First-principles data

formula	space group	method	remark	result
La2ZrS5	Pnma, no. 62	revPBE	-	unit-cell volume 726.4 Å³; number of formula units Z 4; volume per atom 22.70 Å³
TiNbO4	I-4m2, no. 119	HSE06	-	unit-cell volume 149.2 Å³; number of formula units Z 2; volume per atom 12.43 Å³
MoZnO2	R-3m, no. 166	r2SCAN	-	unit-cell volume (hexagonal axes) 140.6 Å³; number of formula units Z 3; volume per atom 11.72 Å³
ScNiIn	P-62m, no. 189	r2SCAN	-	unit-cell volume (Z = 3) 158.8 Å³; volume per atom 17.64 Å³
CrPt5P	P4/mmm, no. 123	PBEsol	-	unit-cell volume 103.4 Å³; number of atoms in the cell 7
CaAg2Te2	P-3m1	r2SCAN	-	unit-cell volume 138.2 Å³; number of atoms in the cell 5
Fe5CoNi4	Cmmm, no. 65	PBEsol	-	unit-cell volume (20 atoms) 215.8 Å³; volume per atom 10.79 Å³
Po2S3O	Pn-3m	LDA	-	unit-cell volume (12 atoms) 260.6 Å³; volume per atom 21.72 Å³
As2Se2S	C2/m, no. 12	r²SCAN+D4	-	unit-cell volume (20 atoms) 471.0 Å³; volume per atom 23.55 Å³
hexagonal Li3P	P63/mmc	PBEsol	doubtful	unit-cell volume (8 atoms) 117.1 Å³
Rb3LaBr6	R-3	PBEsol	-	unit-cell volume (hexagonal axes, 30 atoms) 1283 Å³
RbSrMnBr5	C2/c, no. 15	r²SCAN+U+rVV10	-	unit-cell volume (Z = 4) 1192 Å³; volume per atom 37.26 Å³
InZrCu4	F-43m, no. 216	optB88-vdW	-	unit-cell volume (24 atoms) 359.3 Å³; volume per atom 14.97 Å³
Ag2BeSiS4	Pc, no. 7	r2SCAN	-	unit-cell volume 307.7 Å³; number of formula units Z 2
B2 TiNi	Pm-3m, no. 221	revPBE+D3	-	unit-cell volume 25.68 Å³; number of atoms in the cell 2
SnGe2C5	R3m	r2SCAN	-	unit-cell volume (hexagonal axes, 24 atoms) 281.5 Å³
Ca2PdGa3Al4	P-4m2, no. 115	r²SCAN+rVV10	-	unit-cell volume (Z = 1) 192.7 Å³
A15 Nb	-	r2SCAN	-	unit-cell volume (8 atoms) 148.1 Å³; volume per atom 18.51 Å³
PtIrGeSi3	Cm	SOGGA	-	unit-cell volume 190.3 Å³; number of formula units Z 2
Cu3PTe4	P-43m, no. 215	MACE-MPA-0 (machine-learned potential)	-	unit-cell volume (Z = 1) 210.8 Å³
TiNb3Mo	Cm, no. 8	r2SCAN	-	unit-cell volume (10 atoms) 172.4 Å³; volume per atom 17.24 Å³
Pb2ThO4	P4/nmm, no. 129	r2SCAN	-	unit-cell volume 257.6 Å³; number of atoms in the cell 14
RbScF4	P21/m	r²SCAN+rVV10	-	unit-cell volume (24 atoms) 411.8 Å³
Sc3Ir2Tl	P4/mmm, no. 123	r2SCAN	-	unit-cell volume 113.5 Å³; number of atoms in the cell 6
Au3Ag2Zn	Cmmm, no. 65	PET-MAD-S 1.6 (machine-learned potential)	-	unit-cell volume (24 atoms) 409.1 Å³
CuAl2CGe	P3m1	PET-OMAD-S (machine-learned potential)	-	unit-cell volume (Z = 1) 72.52 Å³
Ca2Pt2Ga	C2/m	HSE06	-	unit-cell volume 213.6 Å³; number of atoms in the cell 10
NbVO5	Ama2, no. 40	HSE06	-	unit-cell volume (28 atoms) 562.2 Å³; volume per atom 20.08 Å³
VTe3	Cmcm	rev-vdW-DF2	-	unit-cell volume (16 atoms) 392.9 Å³
Hf3ZrRu4Sb4	P-43m	r²SCAN+SOC	-	unit-cell volume 248.9 Å³; number of atoms in the cell 12
InNbO4	P-1	HSE06	-	unit-cell volume (24 atoms) 275.8 Å³
Ba3Sc4O9	R-3, no. 148	rigid-ion Morse (force field)	-	unit-cell volume (hexagonal axes, Z = 3) 699.9 Å³; volume per atom 14.58 Å³